First-principles data

niobium carbide on SiGe (100); r²SCAN with HSE06 band edges (remark: this method failed a lab check: a barrier's change between two nitrides or other such compounds on Si or Ge); Schottky barrier to the conduction band: 0.632 eV; Schottky barrier to the valence band: 0.402 eV
ZnGa2Te2Se2 (space group C2); DFT-HSE06; theoretical band gap Eg: 1.72 eV
AgP3O8 (space group P-1); derived from HSE06, and from the study of self-trapping (r²SCAN+rVV10, with the carrier's self-interaction removed), with any spin-orbit correction; theoretical band gap (including any spin-orbit correction) minus the self-trapped hole level depth: 2.25 eV
tin tungsten oxide Sn2WO5 (space group P2_1/c, monoclinic); r²SCAN+rVV10; DOS effective mass md* of the conduction band: 2.8 m_e; NC (300 K): 1.2e+20 cm^-3; energy of the next conduction band above the lowest one: 0.00 eV; mh*: 3.1 m_e; density-of-states mass md* for holes: 4.8 m_e; valence band effective density of states Nv at 300 K: 2.6e+20 cm^-3
cerium americium zirconium oxide Ce3AmZr4O14 (space group R-3m, rhombohedral); r²SCAN+U shifted to the HSE06 gap; theoretical absorption threshold measured from the band-gap energy: 0.02 eV; threshold energy for direct absorption of 10 per micrometer: 2.57 eV; α_direct at λ = 589 nm: 0.00 per μm; ideal PCE at 0.5 μm absorber thickness (direct transitions only): 5.6 %
palladium cobalt tantalum selenide PdCo2Ta4Se12 (space group C2/m, monoclinic), 2D sheet, 2L; r²SCAN+D3(BJ); energy of cleavage: 0.45 J/m2
BrISe (space group Cm, monoclinic); r²SCAN + SOC; valence-band spin-splitting energy: 44 meV; coefficient α of the SOC-induced valence-band spin splitting: 0.48 eV Å; conduction-band spin splitting: 25 meV
Ca-Mn-Rh compound Ca2MnRh2 (space group C2/c, monoclinic); DFT-r2SCAN; partial DOS of Ca 3d states at EF per eV and Ca atom: 0.20; partial DOS of Mn 3d states at EF per eV and Mn atom: 0.22; partial DOS of Rh 4d states at EF per eV and Rh atom: 0.39
titanium tantalum nitride Ti3TaN (space group C2/m, monoclinic); DFT-r2SCAN; partial DOS of Ti 3d states at EF per eV and Ti atom: 0.74; partial DOS of Ta 5d states at EF per eV and Ta atom: 0.57; partial DOS of N 2p states at EF per eV and N atom: 0.046
AgBiNpS4 (space group Imma); r²SCAN+rVV10; energy above the hull (EAH): 20 meV atom⁻¹; E_coh: 4.24 eV per atom; density: 6.29 g/cm3; E_form (SOC): -0.908 eV per atom
calcium nickel arsenide CaNi4As3 (space group P4/mmm, tetragonal); DFT-r2SCAN; partial DOS of Ca 3d states at EF per eV and Ca atom: 0.36; partial DOS of Ni 3d states at EF per eV and Ni atom: 0.88; partial DOS of As 4s states at EF per eV and As atom: 0.044; partial DOS of As 4p states at EF per eV and As atom: 0.44
titanium vanadium carbide Ti3V2C5 (space group C2/m, monoclinic); optB88-vdW; electronic density of states near the Fermi level (within about 0.4 eV): 0.363 states/eV per atom
C26H12N4S2 (space group P-1, triclinic); r²SCAN+rVV10 shifted to the HSE06 gap; threshold energy for direct absorption of 10 per micrometer: 1.61 eV; ideal PCE at 0.5 μm absorber thickness (direct transitions only): 26.6 %
cadmium diiodide (CdI2) (space group P-3m1, trigonal); r²SCAN shifted to the HSE06 gap + SOC; static refractive index n(0): 2.24; high-frequency dielectric constant: 5.00; refractive index n (λ = 589 nm): 2.35; birefringence Δn at long wavelengths: 0.032; refractive-index anisotropy at 589 nm: 0.034; Abbe number Vd: 14; vs experiment: CdI2 (phase not stated): refractive index = 2.7 (at 600 nm), electronic permittivity = 4.3 (along c, infrared reflectivity), size of the birefringence = 0.3 (single crystal, at 400 nm, approximate, uniaxial negative, near absorption threshold)
Ge2Sb2Se5 (space group P-3m1, trigonal), P-3m1 atomic arrangement with 43% mixed pairs; r²SCAN+rVV10; density: 5.749 g/cm3; mean NN distance: 2.751 angstrom; unit-cell edge length a: 3.976 angstrom; lattice parameter c: 33.06 angstrom
Cd2OSe (space group I-42d, tetragonal); DFT-r2SCAN; average second-order on-site IFC of Cd atoms: 108 N/m; average second-order on-site IFC of O atoms: 143 N/m; average second-order on-site IFC of Se atoms: 114 N/m
Cr-Ni-Ir compound CrNi2Ir (space group I-4m2, tetragonal); DFT-r2SCAN; interband ε2 at 0.5 eV: 86; interband ε2 at 0.75 eV: 107; interband ε2 at 1 eV: 85; interband ε2 at 1.25 eV: 57; interband ε2 at 1.5 eV: 41; interband ε2 at 2 eV: 30
Mo-Ni-Pt compound MoNi14Pt (space group Amm2, orthorhombic); DFT-r2SCAN; volume: 11.3 Å³ per atom
diarsenic triselenide (As2Se3) (space group C2/m, monoclinic), Ti at the As position (6-fold site), doped with 12.5% titanium; r²SCAN+rVV10; theoretical width of the largest electronic gap close to EF: 0.655 eV; theoretical electronic gap between occupied and empty levels: 0.059 eV; vs experiment: undoped As2Se3 (amorphous): optical gap = 1.76 eV (300 K, liquid quenched)
RuCoNi2 (space group Imm2); DFT-PBEsol; unit-cell edge length a: 2.516 angstrom; cell length b: 8.171 angstrom; lattice parameter c: 4.381 angstrom; density: 10.23 g/cm3; mean NN distance: 2.496 angstrom
strontium dibromide (SrBr2) (space group R-3m, rhombohedral); HSE06+D3; second-order elastic constant C33: 9.77 GPa; second-order elastic constant C44: 3.51 GPa; νH: 0.281
Li-Mg-Hg-Tl compound Li4Mg2HgTl (space group P-4m2, tetragonal); DFT-r2SCAN; N(EF): 0.29 per eV per atom
calcium yttrium boride CaYB12 (space group P4/mmm, tetragonal); DFT-r2SCAN; nearest-neighbour spacing d(B–B): 1.63 angstrom; shortest Y–B distance: 3.01 angstrom; shortest Ca–B distance: 3.02 angstrom
Pt-Ag-Zn compound PtAgZn6 (space group P-6m2, hexagonal); DFT-r2SCAN; formation energy per atom: -0.21 eV per atom